First-principles data

Tersoff (force field) predicts that Ge3Si5 [Pm] has a unit cell volume of 335.3 Å³ and a number of formula units Z of 2. TM gives AlB3N4 [P-43m, no. 215] a cell volume V of 55.74 Å³ and a number of formula units Z of 1. r2SCAN meta-GGA gives Sn3GeSe4 [Cm, no. 8] a cell volume of 527.8 Å³ and a number of formula units Z of 2. r2SCAN meta-GGA predicts that UPa3Na4N8 [R-3m, no. 166] has a cell volume (hexagonal axes, 48 atoms) of 740.6 Å³. r2SCAN meta-GGA predicts that ZnSi5 [Cmmm] has a conventional cell volume of 174.2 Å³ and a number of formula units Z of 2. r²SCAN+rVV10 gives TaHfSe2Te2 [P-3m1, no. 164] a volume of the unit cell of 157.2 Å³, a number of atoms in the cell of 6 and a volume per atom of 26.20 Å³. r2SCAN meta-GGA predicts that PbLu3B [Pm-3m, no. 221] has a unit cell volume (5 atoms) of 116.3 Å³. r²SCAN+rVV10 predicts that AuBi [Fm-3m] has a unit-cell volume (Z = 4) of 200.1 Å³ and a volume per atom of 25.01 Å³. r²SCAN+rVV10 gives silicon(IV) oxide [C2/m, no. 12] a volume of the unit cell of 594.2 Å³ and a number of atoms in the cell of 48. HSEsol predicts that PbPd5Ge [P4/mmm, no. 123] has a volume of the unit cell of 111.9 Å³ and a number of atoms in the cell of 7. DFT-LDA predicts that Be3AgCu5Os [P4mm, no. 99] has a conventional cell volume (Z = 1) of 107.1 Å³. r²SCAN+rVV10 predicts that RbNaIrBr6 [P312] has a unit cell volume (Z = 1) of 309.4 Å³.